Simulation summary

At the r2SCAN+D3 level, B3 Cs1 Ge1 O7 in Pna2_1, No. 33 shows a unit cell volume of 649.4 Å³ and a number of atoms in the cell of 48. At the SevenNet-0+D3(BJ) (machine-learned potential) level, F2 N2 O6 Zr1 in P-3m1, No. 164 shows a unit cell volume of 135.7 Å³ and a number of formula units Z of 1. At the DFT (LDA) level, CuBC in P-6m2 shows a unit cell volume (Z = 1) of 23.90 Å³. According to DFT (r2SCAN), Ba2Sr2TiGeS8 in Pm has a unit cell volume of 379.1 Å³ and a number of formula units Z of 1. According to hybrid DFT (HSE06), Ag2 Cd1 Ge1 S2 Te2 in C2, No. 5 has a unit cell volume of 438.3 Å³ and a number of atoms in the cell of 16. At the r2SCAN+rVV10 level, Ba1 O2 Rb2 in P-3m1, No. 164 shows a unit cell volume of 121.0 Å³ and a number of atoms in the cell of 5. At the DFT (LDA) level, In3 Pd2 Pt1 in P-3m1, No. 164 shows a unit cell volume of 101.1 Å³, a number of atoms in the cell of 6 and a volume per atom of 16.84 Å³. According to DFT (LDA), I3 Pt1 in P321, No. 150 (remark: doubtful: it relaxed to a cell whose proportions differ from the given one's by over 8%) has a unit cell volume (Z = 3) of 354.9 Å³. At the r2SCAN+U level, Li2 O3 V1 in Cmcm, No. 63 shows a unit cell volume of 240.0 Å³ and a number of formula units Z of 4. At the DFT (r2SCAN) level, As1 Au1 Sb2 in Cm, No. 8 shows a unit cell volume (Z = 2) of 192.6 Å³. At the DFT (r2SCAN) level, ilmenite NiTiO3 in R-3, No. 148 shows a unit cell volume (hexagonal axes) of 300.7 Å³ and a number of atoms in the cell of 30. According to DFT-PBEsol, B2 NiMn in Pm-3m has a unit cell volume (2 atoms) of 23.62 Å³ and a volume per atom of 11.81 Å³. According to DFT (r2SCAN), Al3 Co1 Gd3 Si2 in P-62m, No. 189 has a unit cell volume of 172.7 Å³ and a number of atoms in the cell of 9. According to DFT (LDA), zinc-blende InP in F-43m has a unit cell volume of 196.7 Å³ and a number of atoms in the cell of 8. According to hybrid DFT (HSE06), Al1 Pd2 Sn3 in Pn-3m, No. 224 has a unit cell volume (Z = 2) of 253.5 Å³ and a volume per atom of 21.13 Å³. According to hybrid DFT (HSE06), Ag2Au6InSb in C2 has a unit cell volume (20 atoms) of 373.5 Å³. According to DFT (r2SCAN), ZnSe in Fm-3m has a unit cell volume of 150.2 Å³, a number of formula units Z of 4 and a volume per atom of 18.78 Å³. According to MACE-MPA-0 (machine-learned potential), Ag1 Cs3 O2 in Ibam, No. 72 has a unit cell volume (Z = 4) of 752.1 Å³. According to DFT (LDA), Cd1 Ge1 In2 O5 in P3m1, No. 156 has a unit cell volume (Z = 1) of 114.8 Å³ and a volume per atom of 12.75 Å³. According to DFT (r2SCAN), KBaIr2Ge6 in P4mm has a unit cell volume (Z = 1) of 209.5 Å³. At the DFT (LDA) level, KIn(TeO3)2 in Pnma shows a unit cell volume of 587.6 Å³, a number of atoms in the cell of 40 and a volume per atom of 14.69 Å³. At the r2SCAN+rVV10 level, C6 Nb1 Si5 in P3m1, No. 156 shows a unit cell volume (Z = 1) of 131.4 Å³. According to DFT (r2SCAN), C7 Hf3 Si4 in R3m, No. 160 has a unit cell volume (hexagonal axes) of 531.6 Å³ and a number of atoms in the cell of 42. At the SevenNet-0+D3(BJ) (machine-learned potential) level, Ba3SrZn3F14 in P31m shows a unit cell volume (21 atoms) of 322.0 Å³.